| Compound | Symmetry | Case | Theory | Remark | Result |
|---|---|---|---|---|---|
| Hf4VN4 | I4/m | - | DFT (r2SCAN) | - | mean atomic volume 12.3 A^3/atom |
| CaRh3GaGe | P-6m2 | - | DFT (r2SCAN) | - | Ga-site Vzz -8.44 ×10²¹ V/m²; EFG asymmetry parameter η at the Ga site 0.00; Ga NQCC (absolute value) 34.9 MHz; highest-frequency Ga NQR line 17.4 MHz; Ge-site Vzz -8.95 ×10²¹ V/m²; EFG asymmetry parameter η at the Ge site 0.00 |
| RuCu8 | I4/mmm | in the RuNi8 lattice | MACE-MPA-0 (machine-learned potential) | - | frequency of the lowest Γ-point optical mode (negative values denote imaginary frequencies) 141.4 cm^-1 |
| CuMoO3F2 | P2_1/m | - | r2SCAN+U | - | AFM ordering temperature (TN) 6.8 K; magnetic ordering temperature in the mean-field approximation 9.1 K; Weiss constant θ 0.43 K; magnon band width 7.1 meV; maximum magnon velocity 2.2 km/s; minimum spin-wave velocity 0.64 km/s |
| AgCuIn2S4 | I-42m | In_{Cu}, at the chemical potential limit most favorable to the defect | r2SCAN with HSE06 band edges | further charges may be stable | formation energy at the VBM for charge state +2 -0.62 eV; formation energy at the VBM for charge state +1 0.41 eV; formation energy at the VBM for charge state 0 1.47 eV |
| I-42d ZnSiAs2(110) on F-43m ZnS(110) | - | - | hybrid DFT (HSE06) | not checked against measurements | valence band offset ΔEv (positive if lower in ZnS) 1.62 eV; conduction band offset ΔEc (positive if lower in ZnS) -0.09 eV |
| LaCuO3 | Pbcm | - | DFT (r2SCAN) | - | position of the strongest infrared absorption band 577 cm^-1; integrated molar absorption coefficient of the strongest IR band 991 km/mol; total infrared intensity 2958 km/mol; highest polar longitudinal optical phonon frequency 680 cm^-1 |
| FeP2O7 | P-1 | - | r2SCAN+U | - | mean atomic volume 12.9 A^3/atom |